PtSe (#131) by r2SCAN → frequency of the lowest Γ-point optical mode (negative values denote imaginary frequencies) 92.32 1/cm, mean coefficient of linear thermal expansion at room temperature 4.421 10⁻⁶/K, Grüneisen parameter at room temperature 0.820, constant-pressure heat capacity at room temperature 46.94 J/(mol K), S_298.15 69.46 J/(mol K)